Calculated properties

Within PBEsol+DMFT, LiRuO₃ [C2/m, No. 12] is found to have an electronic specific-heat coefficient γ of 3.670 mJ/(mol K²).
V₆CuTeSe [P6̄, No. 174] was studied in PBEsol+DMFT, where its electronic specific-heat coefficient γ equals 24.696 mJ/(mol K²).
Fe₅Co₃B₈ [Cm, No. 8] was studied in PBEsol+DMFT, where its electronic specific-heat coefficient γ equals 133.66 mJ/(mol K²).
RuSe₄ [C2/m, No. 12] (biaxially strained by +1.5% in the (001) plane) was studied in PBEsol+DMFT, where its electronic specific-heat coefficient γ equals 3.285 mJ/(mol K²).
Mn₂Ga₂AlIn [Pmm2, No. 25] (Pmm2 atomic arrangement with 0% mixed pairs) was studied in PBEsol+DMFT, where its electronic specific-heat coefficient γ equals 72.90 mJ/(mol K²).
Within PBEsol+DMFT, Ta₁₀CoCu [C2/m, No. 12] is found to have an electronic specific-heat coefficient γ of 26.29 mJ/(mol K²).
LuFe₂Si₂ [I4/mmm, No. 139] was studied in PBEsol+DMFT, where its electronic specific-heat coefficient γ equals 15.530 mJ/(mol K²).
Within PBEsol+DMFT, the (010) surface of Pt₆Ni₅P [Immm, No. 71] (10.4 Å thin film) is found to have an electronic specific-heat coefficient γ of 116.99 mJ/(mol K²).